FeHfS3O12 in Cc / r2SCAN+U / oxygen 2p occupation number per atom: 4.8 / occupied O 2p band center relative to the valence band maximum: -5.13 eV
ordered NbTe0.5Se1.5 in P3m1 / r2SCAN+rVV10 / net magnetization: 0.29 μB/atom
PuMnCeO6 in P4_2nm / r2SCAN+U shifted to the HSE06 gap / ordinary refractive index at 589 nm: 2.28 / refractive index for 589 nm light polarised parallel to the c-axis: 2.69
IGZO (InGaZnO4) in P2/m, Zn antisite on the Ga site (ZnGa), alloy in an ordered configuration / HSE06 / magnetic moment (q = +1): 2 μ_B / magnetic moment (q = 0): 1 μ_B / magnetic moment (q = -1): 0 μ_B
AgNiY2 in P4/mmm / r²SCAN / unscreened Drude plasma frequency ħω_p: 5.47 eV / lowest plasmon energy: 11.79 eV / −ε′/ε″ (633 nm): 0.21 / absorptance averaged over the solar spectrum in the opaque limit: 41 % / visible transmittance T_vis at a film thickness of 10 nm: 43 % / width of the hyperbolic frequency range: 0.00 eV
VCs2Te2Se in C2/m / r2SCAN+rVV10 / computed energy band gap: 0.80 eV
Ni(H2PO4)2·2H2O in P2_1/c / r2SCAN+U+rVV10 / oxygen 2p occupation number per atom: 5.0 / occupied O 2p band center relative to the valence band maximum: -3.50 eV
VSr3O6 in Cmc2_1 / r²SCAN / nearest-neighbour bond length d(V–O): 1.71 Å / nearest-neighbour bond length d(Sr–O): 2.37 Å
AlCa2SbO6 in P2_1/c, temperature: 300 K / r²SCAN / lattice thermal conductivity: 7.9 W/(m K) / κ_L (isotopically pure): 8.0 W/(m K) / lattice thermal conductivity of a polycrystal with 100 nm grains: 5.3 W/(m K) / lattice thermal diffusivity: 2.8 mm²/s / ρc_v: 2.83 MJ/(m³ K) / C_v-weighted anharmonic phonon linewidth as % of frequency: 1.6
Mg4YLa in F-43m / r²SCAN / real part of the dielectric function at 633 nm: -6.0 / imaginary part of the dielectric function at 633 nm: 16
SiBiTe3 in P-31m, 2D slab, 1L / LDA / surface ionization potential (IP): 5.44 eV
Co3Ru in P-6m2, dilute Al solute / r²SCAN (remark: it replaces Ru) / solution enthalpy at the solid solubility limit: 0.12 eV / solute misfit volume: -0.3 Å³ per solute atom
Bi2Ag3Cs3 in R-3m / r2SCAN+rVV10 / E above hull: 15 meV atom⁻¹ / cohesion energy: 2.45 eV per atom / ρ_calc: 6.34 g cm⁻³ / E_form (SOC): -0.320 eV per atom
Ni2Fe4Pd in P-1 / BEEF-vdW / computed energy band gap: 0.00 eV
CsAuC2 in P4/mmm / r2SCAN with spin–orbit coupling / valence-band spin splitting: 0.00 meV / valence-band spin-splitting constant: 0.00 eV Å / spin splitting of the conduction band: 0.00 meV / SOC-induced spin-splitting parameter α (conduction band): 0.00 eV Å
Sn2Sr5P6(110) surface in Pbam, top layer Sr, then P, Sr and SnP2 / r2SCAN+rVV10 / perpendicular relaxation of the outermost strontium atoms away from the slab's central plane: -0.29 Å
Cr2SrO4 in Pnma / r2SCAN+U / nearest-neighbour bond length d(Cr–O): 1.98 Å / nearest-neighbour bond length d(Sr–O): 2.47 Å
RbAuS2 in P4/mbm / r²SCAN / frequency of the lowest Γ-point optical mode (negative values denote imaginary frequencies): 28.49 cm⁻¹ / mean κ_lat (T = 300 K): 4.136 W/(m K) / in-plane (⊥ c) lattice thermal conductivity at 300 K: 1.029 W/(m K) / lattice thermal conductivity κ_L along c at 300 K: 10.35 W/(m K) / Tr(κ_L)/3 at 300 K with zero isotopic mass variance: 4.177 W/(m K)
BaHg2B2O6 in P-1 / r²SCAN / E(VB) − E(VB−1): 0.30 eV
Cu2Pt2Ni5 in C2/m / r²SCAN / magnetic moment at the Pt site: 0.27 μ_B / magnetic moment at the Cu site: 0.04 μ_B
ZrNbC in P3m1 / RPA@r2SCAN / heat of formation: -0.59 eV per atom
GaPtMgCa in C2/m / r²SCAN / nearest-neighbour bond length d(Pt–Ga): 2.58 Å / nearest-neighbour bond length d(Mg–Pt): 2.76 Å / nearest-neighbour bond length d(Ca–Pt): 2.96 Å
gallium(II) sulfide (GaS) in Pnnm / r²SCAN / nearest-neighbour bond length d(Ga–S): 2.32 Å
barium nickelate (BaNiO3) in P6_3mc, Ta substitutional on Ba (TaBa), 1/6 substitution / PBEsol+DMFT / largest screened d-shell local moment in the paramagnetic phase: 0.993 μ_B / largest instantaneous d-electron local moment: 1.345 μ_B